Q: What does r2SCAN+rVV10 give for a hexagonal NbN(10-11)/cubic MnSe(100) junction (remark: this method failed a lab check: work of separation)?
A: The W_sep is 2.34 J/m².